Simulation summary

r2SCAN gives CuLaS3Sr (Cmcm) a calculated direct-gap volume deformation potential aV of -0.32 eV and a bulk modulus of 51.1 GPa. r2SCAN predicts that Hg4N6O19Pb2 (Fd-3m) has a calculated direct-gap volume deformation potential aV of -9.20 eV and a bulk modulus of 40.7 GPa. r2SCAN gives AgF4Pb (I4/mcm) a calculated direct-gap volume deformation potential aV of 2.49 eV, a slope of ln(magnetic moment) vs. ln(volume) of 0.28 and a bulk modulus of 66.2 GPa.